DFT results

At the DFT (r2SCAN) level, CaOHCl (space group P6_3mc) shows a conventional cell volume (8 atoms) of 126.9 Å³ and a volume per atom of 15.86 Å³.
At the r2SCAN+U level, U2O3 (space group P-3m1) shows a conventional cell volume of 77.95 Å³ and a number of atoms in the cell of 5.
At the DFT (PBEsol) level, V2Ti3Si4 (space group P21/c) shows a unit cell volume of 253.7 Å³, a number of atoms in the cell of 18 and a volume per atom of 14.09 Å³.
According to DFT (r2SCAN), GaAu4Ag3 (space group I4/mmm) has a unit-cell volume of 275.4 Å³ and a number of formula units Z of 2.
At the MS1 level, AlTiSc2C (space group P4/mmm) shows a unit-cell volume of 85.81 Å³, a number of formula units Z of 1 and a volume per atom of 17.16 Å³.
According to DFT (PBEsol), CuRbF6 (space group R-3) has a volume of the unit cell (hexagonal axes) of 352.7 Å³ and a number of atoms in the cell of 24.
At the r2SCAN+U level, U2MnO6 (space group C2/m) shows a cell volume V (18 atoms) of 226.1 Å³ and a volume per atom of 12.56 Å³.
At the DFT (PBEsol) level, Al2GaInP2Sb2 (space group Cm) shows a volume of the conventional unit cell of 409.0 Å³ and a number of atoms in the cell of 16.
According to PET-MAD-S 1.6 (machine-learned potential), HgPdTl2Cl6 (space group C2/m) has a unit-cell volume (Z = 2) of 580.0 Å³.
At the DFT (PBEsol) level, Al4CuPd2 (space group R-3m) shows a volume of the conventional unit cell (hexagonal axes, 21 atoms) of 314.5 Å³.
At the DFT (PBEsol) level, Mo2W (space group Fmmm) shows a volume of the conventional unit cell of 184.8 Å³, a number of atoms in the cell of 12 and a volume per atom of 15.40 Å³.
At the DFT (LDA) level, TiSi2O6 (space group C2) shows a unit cell volume (Z = 2) of 228.0 Å³ and a volume per atom of 12.67 Å³.
According to hybrid DFT (HSE06), CoPt4Fe5 (space group P4/mmm) has a cell volume V (Z = 1) of 137.8 Å³ and a volume per atom of 13.78 Å³.
According to DFT (PBEsol), AlTa2ZrC4 (space group P1) has a volume of the unit cell of 177.4 Å³, a number of formula units Z of 2 and a volume per atom of 11.09 Å³.
According to DFT (r2SCAN), V3Mg2O8 (space group C2/m) has a conventional cell volume (26 atoms) of 267.4 Å³.
At the DFT (PBEsol) level, ZnPbSeTe (space group R3m) shows a unit cell volume (hexagonal axes) of 304.4 Å³ and a number of atoms in the cell of 12.
At the DFT (PBE) level, CdZnS2 (space group P3m1) shows a conventional cell volume of 92.24 Å³ and a number of formula units Z of 1.
At the HSEsol+SOC level, AlWTaTi (space group Imm2) shows a cell volume V (Z = 2) of 127.9 Å³.
At the hybrid DFT (HSE06) level, TiW3CN3 (space group Pmm2) shows a cell volume V (8 atoms) of 79.38 Å³.
At the DFT (r2SCAN) level, IrZr (space group Cmcm) shows a unit cell volume (8 atoms) of 145.5 Å³ and a volume per atom of 18.19 Å³.
According to optB88-vdW, GaBN2 (space group R3m) has a cell volume V (hexagonal axes, 12 atoms) of 106.8 Å³.
At the hybrid DFT (HSE06) level, AuPtAs2 (space group P-3m1) shows a cell volume (4 atoms) of 76.28 Å³ and a volume per atom of 19.07 Å³.
At the hybrid DFT (HSE06) level, BiInPt2Ti2 (space group I-42d) shows a cell volume (24 atoms) of 486.1 Å³.
At the PET-OMat-S (machine-learned potential) level, Zn4CdSe3Te2 (space group Imm2) shows a cell volume of 542.9 Å³, a number of formula units Z of 2 and a volume per atom of 27.15 Å³.